Computed values

Q: What does r2SCAN+rVV10 give for BaZrO3(110) (Pm-3m) grown on Cu(110) (Fm-3m) (remark: it rests on a soft mode; this method missed its lab check)?
A: The film's out-of-plane static permittivity is 48.8.